Computed values

kappa-carbide Fe3AlC by DFT-PBEsol (remark: doubtful) → net moment 1.53 μB per formula unit
Co3Ir in P-1 by DFT (r2SCAN) → net moment 5.9 μB per formula unit